Calculated properties

Calculations on t-ZrO$_2$ with BLYP yield a unit cell volume (6 atoms) of 71.88 Å³ and a volume per atom of 11.98 Å³.
With r2SCAN, we obtain for PbBe$_4$SSe$_4$ (No. 119) a unit cell volume of 395.4 Å³ and a number of formula units Z of 2.
Calculations on Sc$_2$InN$_3$ (No. 139) with r2SCAN+rVV10 yield a volume of the unit cell of 141.9 Å³ and a number of atoms in the cell of 12.
With r2SCAN+rVV10, we obtain for Cu$_3$Ga$_2$Sb$_3$ (No. 143) a volume of the conventional unit cell (Z = 1) of 185.9 Å³.
With rev-vdW-DF2, we obtain for Sb8SeS5 (C2/m) a cell volume V of 739.5 Å³, a number of atoms in the cell of 28 and a volume per atom of 26.41 Å³.
Calculations on TaAu (P4/mmm) with HSE06 yield a cell volume V of 34.62 Å³ and a number of formula units Z of 1.
With PBEsol, we obtain for RuRhAl2 (P4/mmm) a unit-cell volume of 52.53 Å³ and a number of formula units Z of 1.
Calculations on RbCrZrF$_7$ (No. 38) with r2SCAN+U yield a cell volume (20 atoms) of 308.0 Å³ and a volume per atom of 15.40 Å³.
With MACE-MPA-0 (machine-learned potential), we obtain for InGa$_4$YN$_6$ (No. 156) a cell volume V of 161.8 Å³ and a number of formula units Z of 1.
With SOGGA11, we obtain for V$_6$InSb (No. 200) a unit-cell volume (8 atoms) of 128.0 Å³ and a volume per atom of 16.00 Å³.
With PBE0, we obtain for KMg(CO3)(HCO3)·H2O (P21/c) a cell volume V of 671.4 Å³ and a number of atoms in the cell of 56.
With r2SCAN, we obtain for Sc$_2$OsPt$_3$Zn$_2$ (No. 160) a volume of the unit cell (hexagonal axes) of 371.3 Å³ and a number of atoms in the cell of 24.
Calculations on Rb$_2$AgIrF$_6$ (No. 225) with r2SCAN yield a volume of the conventional unit cell of 669.9 Å³ and a number of atoms in the cell of 40.
Calculations on WMoS$_4$ (No. 187) with PBE+D3(BJ) yield a unit cell volume of 104.0 Å³ and a number of formula units Z of 1.
With PET-OMat-S (machine-learned potential), we obtain for NdRh2Pt3 (Cmmm, orthorhombic) a conventional cell volume (12 atoms) of 218.2 Å³ and a volume per atom of 18.18 Å³.
Calculations on AlPdNiIn (F-43m) with HSE06 yield a volume of the unit cell of 237.1 Å³ and a number of formula units Z of 4.
Calculations on Fr$_2$SbBr$_6$ (No. 225) with r2SCAN+rVV10 yield a cell volume (Z = 4) of 1289 Å³ and a volume per atom of 35.81 Å³.
With r2SCAN, we obtain for AgPd$_5$Al$_9$ (No. 146) a conventional cell volume (hexagonal axes, Z = 3) of 727.2 Å³ and a volume per atom of 16.16 Å³.
Calculations on InI (No. 63) with r2SCAN+rVV10 yield a conventional cell volume of 288.0 Å³ and a number of formula units Z of 4.
With r2SCAN, we obtain for Lu$_2$Au$_2$Sn (No. 136) a cell volume of 440.6 Å³ and a number of atoms in the cell of 20.
With MACE-MPA-0 (machine-learned potential), we obtain for Ni$_3$AuSn$_6$ (No. 166) a unit cell volume (hexagonal axes) of 617.8 Å³, a number of atoms in the cell of 30 and a volume per atom of 20.59 Å³.
Calculations on C$_9$H$_{13}$F$_6$N$_2$O$_2$PRu (No. 1) with r2SCAN+rVV10 yield a cell volume V of 634.4 Å³ and a number of atoms in the cell of 68.
Calculations on L10 NiFe with MACE-MPA-0 (machine-learned potential) yield a volume of the unit cell (2 atoms) of 22.77 Å³.
With HSE06, we obtain for Ca$_6$PtAg (No. 38) a cell volume of 533.9 Å³ and a number of atoms in the cell of 16.